r2SCAN+rVV10 with HSE06 band edges predicts that a film of CaF₂(111) on monoclinic BiVO₄(110) has a valence band step from BiVO₄ to CaF₂ of -2.84 eV and a conduction band step from BiVO₄ to CaF₂ of 3.51 eV.

r2SCAN+rVV10 with HSE06 band edges gives a film of RuSi(110) on BeS(110) a valence band step from BeS to RuSi of 2.39 eV and a conduction band step from BeS to RuSi of -0.992 eV.

r2SCAN+rVV10 with HSE06 band edges gives R-3m RbTbS2(10-14) on P42/mnm SnO2(101), fit 2 (remark: 4f levels left out) a valence band step from SnO₂ to RbTbS₂ of 2.04 eV and a conduction band step from SnO₂ to RbTbS₂ of 2.31 eV.

r2SCAN+rVV10 with HSE06 band edges predicts that a film of MgCl₂(0001) on ZnTe(100), coincidence cell 2 has a valence band step from ZnTe to MgCl₂ of -3.95 eV and a conduction band step from ZnTe to MgCl₂ of 1.01 eV.

r2SCAN+rVV10 with HSE06 band edges predicts that a film of GeSb₂Te₄(0001) on MgAl₂Se₄(0001) has a valence band step from MgAl₂Se₄ to GeSb₂Te₄ of 0.75 eV.

r2SCAN+rVV10 with HSE06 band edges gives a film of LaN(100) on GaAs(100) a valence band step from GaAs to LaN of -0.82 eV and a conduction band step from GaAs to LaN of -1.48 eV.

r2SCAN+rVV10 with HSE06 band edges gives a film of RbCaF₃(100) on SnO(001) a valence band step from SnO to RbCaF₃ of -4.53 eV and a conduction band step from SnO to RbCaF₃ of 3.94 eV.

r2SCAN+rVV10 with HSE06 band edges predicts that 4H SiC(11-20) on Pca21 ZrO2(100) has a valence band step from ZrO₂ to SiC of 2.93 eV and a conduction band step from ZrO₂ to SiC of 0.57 eV.

r2SCAN+rVV10 with HSE06 band edges predicts that a film of ThO₂(110) on GaP(110) has a valence band step from GaP to ThO₂ of -3.19 eV and a conduction band step from GaP to ThO₂ of 0.626 eV.

r2SCAN+rVV10 with HSE06 band edges predicts that a film of Ca₂SnO₄(010) on ScAl₃N₄(010) [wurtzite (11-20)], coincidence cell 2 has a valence band step from ScAl₃N₄ to Ca₂SnO₄ of -1.73 eV and a conduction band step from ScAl₃N₄ to Ca₂SnO₄ of -2.30 eV.

r2SCAN+rVV10 with HSE06 band edges predicts that a film of TlInS₂(0001) on LiI(111) has a valence band step from LiI to TlInS₂ of 1.33 eV and a conduction band step from LiI to TlInS₂ of -2.85 eV.

r2SCAN+rVV10 with HSE06 band edges predicts that a film of KLuS₂(0001) on CaIr₂P₂(0001) has a valence band step from CaIr₂P₂ to KLuS₂ of -0.10 eV and a conduction band step from CaIr₂P₂ to KLuS₂ of 2.51 eV.